Computed values

TiNa₂O₃ in C2/c (gap: G0W0) was studied in G0W0 from r²SCAN, where its calculated smallest direct gap from G₀W₀, neglecting the electron–hole interaction equals 6.57 eV.